DFT results

Compound, Symmetry, Functional, Plasma energy [eV], Fermi velocity v_F (rms) [×10⁵ m/s], λ × ρ_0 [×10⁻¹⁶ Ω m²], Smallest intraband plasma frequency [eV], ħω_p (max) [eV], Resistivity–mean free path product along the best axis [×10⁻¹⁶ Ω m²]
rhombohedral Sr2Zn15Ga2, "R-3m, rhombohedral", r2SCAN, 4.12, 7.35, 22.8, 4.10, 4.16, 22.6